r²SCAN predicts that Sr3B8O13F4 [Cm] has a unit cell volume of 518.6 Å³ and a number of atoms in the cell of 56.

BLYP predicts that Y3Ir2Cu [P4/mmm] has a volume of the unit cell of 127.1 Å³ and a number of atoms in the cell of 6.

revPBE0 predicts that Ca2MgNSb [P4/mmm] has a conventional cell volume of 105.2 Å³ and a number of atoms in the cell of 5.

r²SCAN gives KBaTeF [P4/nmm] a unit-cell volume (8 atoms) of 247.7 Å³.

HSEsol predicts that ScAl4N5 [R3m] has a volume of the conventional unit cell (hexagonal axes, 60 atoms) of 636.0 Å³.

r²SCAN predicts that PmPaO4 [I41/amd] has a unit cell volume of 323.0 Å³ and a number of formula units Z of 4.

r2SCAN+U predicts that MnVO4 [P-1] has a unit-cell volume of 121.8 Å³ and a number of formula units Z of 2.

vdW-DF2 gives Mg2LaZn2 [I4/mmm] a unit cell volume of 237.8 Å³ and a number of formula units Z of 2.

optB88-vdW predicts that Sn4HfGe3N8 [Pm] has a volume of the conventional unit cell (Z = 1) of 246.4 Å³ and a volume per atom of 15.40 Å³.

r²SCAN gives Ru2AgCu3 [Amm2] a conventional cell volume (Z = 2) of 160.7 Å³.

LDA predicts that Ge8SSe7 [Pm] has a unit cell volume of 344.0 Å³, a number of atoms in the cell of 16 and a volume per atom of 21.50 Å³.

MACE-MPA-0 (machine-learned potential) gives Pd3AuIn [C2/c] a volume of the unit cell (20 atoms) of 335.8 Å³ and a volume per atom of 16.79 Å³.

PET-OMAD-S (machine-learned potential) gives L11 PtCu a unit-cell volume (hexagonal axes, 6 atoms) of 80.28 Å³.

r2SCAN+rVV10 predicts that Li2BeI4 [I-4] has a unit cell volume of 444.4 Å³ and a number of atoms in the cell of 14.

optB86b-vdW gives 2H β-GaSe a volume of the conventional unit cell (Z = 4) of 200.1 Å³.

PET-OMat-S (machine-learned potential) gives ilmenite-type NiTiO3 a conventional cell volume (hexagonal axes, 30 atoms) of 311.2 Å³.